1. vanadium aluminum carbide V2AlC (space group R3m): BEEF-vdW lowest optical-branch frequency at the BZ center (negative for an imaginary mode) 182.7 cm^-1
2. lithium cadmium tin bromide Li2CdSnBr6 (space group R3), +1.5% biaxial strain parallel to (10-10), zero out-of-plane strain: HSE06 hybrid DFT lowest optical-branch frequency at the BZ center (negative for an imaginary mode) 41.04 cm^-1